Calculated properties

Within r2SCAN, Mn₂NO₅Y₂ in Pmn2₁ is found to have a volume of the conventional unit cell (Z = 2) of 216.6 Å³ and a volume per atom of 10.83 Å³. Within r²SCAN+rVV10, CCr in P6₃/mmc is found to have a volume of the conventional unit cell of 34.40 Å³ and a number of atoms in the cell of 4. Within vdW-DF-cx, CdHg₂Te₄Zn in I4̄ is found to have a conventional cell volume of 529.4 Å³ and a number of formula units Z of 2. Within r2SCAN, cubic Laves phase V₂Zr is found to have a cell volume (Z = 8) of 394.4 Å³. Within SevenNet-0 (machine-learned potential), Na2NiAlF7 in Imma is found to have a unit-cell volume of 538.9 Å³ and a number of formula units Z of 4. Cs7Fe2F11 in I4/mmm was studied in r²SCAN+U, where its volume of the unit cell (40 atoms) equals 868.0 Å³. InGa2Al3As6 in Pmm2 was studied in PBEsol, where its cell volume V equals 283.1 Å³ and its number of formula units Z equals 1. AsLiSn in R3̄m was studied in PET-OMat-S (machine-learned potential), where its unit cell volume (hexagonal axes) equals 415.8 Å³ and its number of atoms in the cell equals 18. Within PET-OMat-S (machine-learned potential), PdRuSi₂Zr in I4̄m2 is found to have a volume of the conventional unit cell of 157.5 Å³ and a number of formula units Z of 2. Within PBEsol, Cr3Si in Pm-3n is found to have a unit cell volume (8 atoms) of 89.12 Å³. N₂NbTi in P3m1 was studied in PBEsol, where its cell volume V (Z = 1) equals 49.30 Å³. Li2AgBi in F-43m was studied in PBE, where its unit cell volume equals 319.4 Å³ and its number of formula units Z equals 4. Within PBEsol, ClCsITl in P4mm is found to have a unit cell volume (Z = 1) of 177.1 Å³ and a volume per atom of 44.29 Å³. Within r2SCAN, N₄₀Si₂₉Zr in Pm is found to have a unit cell volume (70 atoms) of 740.6 Å³. Within GFN1-xTB (tight binding), zinc-blende AsGa in F4̄3m is found to have a unit cell volume of 192.8 Å³, a number of atoms in the cell of 8 and a volume per atom of 24.10 Å³. Within r2SCAN, As₆NiRu in C2/m is found to have a unit cell volume (32 atoms) of 593.0 Å³. Co₂Ga₂Ir₂NiZn in P4mm was studied in PBEsol, where its conventional cell volume (8 atoms) equals 98.05 Å³ and its volume per atom equals 12.26 Å³. MgRh2In in P4/mmm was studied in vdW-DF-cx, where its unit cell volume equals 63.09 Å³, its number of atoms in the cell equals 4 and its volume per atom equals 15.77 Å³. CaSnS3 in P4mm was studied in SevenNet-0 (machine-learned potential), where its unit-cell volume equals 132.2 Å³ and its number of formula units Z equals 1. CoSn₄V in I422 was studied in r2SCAN, where its cell volume equals 237.1 Å³, its number of formula units Z equals 2 and its volume per atom equals 19.76 Å³. Within MACE-MPA-0 (machine-learned potential), CHfN₂V₂ in I4mm is found to have a conventional cell volume of 121.7 Å³, a number of formula units Z of 2 and a volume per atom of 10.14 Å³. Within PET-OMat-S (machine-learned potential), AgAuCoPtSn₄ in Cm is found to have a unit cell volume (16 atoms) of 339.7 Å³. L10 AlTi was studied in PBEsol, where its volume of the unit cell (Z = 1) equals 31.53 Å³ and its volume per atom equals 15.76 Å³. KMo₅S₉Se in P1̄ was studied in r2SCAN, where its unit cell volume equals 751.4 Å³ and its number of atoms in the cell equals 32. Within r²SCAN+rVV10, CoIn₂Ir₃Zr₂ in C222 is found to have a unit cell volume (16 atoms) of 264.3 Å³ and a volume per atom of 16.52 Å³. Mg₄NiO₅ in Fdd2 was studied in r2SCAN, where its volume of the conventional unit cell equals 3024 Å³ and its number of atoms in the cell equals 320. AgI₂K in P3̄m1 was studied in PET-MAD-S 1.6 (machine-learned potential), where its unit cell volume equals 140.7 Å³ and its number of formula units Z equals 1. Sc2InGaN4 in Amm2 was studied in PBEsol, where its volume of the unit cell equals 220.5 Å³, its number of formula units Z equals 2 and its volume per atom equals 13.78 Å³. Within SevenNet-0+D3(BJ) (machine-learned potential), Ag₂Au₂Br₃Cl₅ in P1 is found to have a cell volume V (12 atoms) of 302.8 Å³. Within PBE, O₃SiZn in C2/m is found to have a unit cell volume of 196.8 Å³ and a number of atoms in the cell of 20. CrGeRh₂ in I4/mmm was studied in PBEsol, where its volume of the unit cell equals 106.1 Å³, its number of atoms in the cell equals 8 and its volume per atom equals 13.26 Å³. Ba₂PbSSe₃Sn in Pm was studied in optB88-vdW, where its conventional cell volume equals 263.9 Å³ and its number of atoms in the cell equals 8.